Calculated properties

Compound, Space group, Functional, Theoretical band gap [eV]
orthorhombic Ta6Mo5Co, "Immm, orthorhombic", HISS, 0.0
monoclinic Ag5BiF8, "C2/m, monoclinic", PBEsol, 1.4